{"compound": "MnV3O6", "space_group": "P1", "system": "start: HSE06", "method": "spin-polarised G0W0@HSE06", "separation between the conduction band edge and the lowest unoccupied d level in G₀W₀ starting from HSE06 [eV]": 0.00}
{"compound": "Mn2FeO3", "space_group": "C2/c, #15", "system": "start: HSE06", "method": "spin-polarised G0W0@HSE06", "separation between the conduction band edge and the lowest unoccupied d level in G₀W₀ starting from HSE06 [eV]": 1.62}
{"compound": "α-FeF3", "system": "start: HSE06", "method": "spin-polarised G0W0@HSE06", "separation between the conduction band edge and the lowest unoccupied d level in G₀W₀ starting from HSE06 [eV]": 0.00}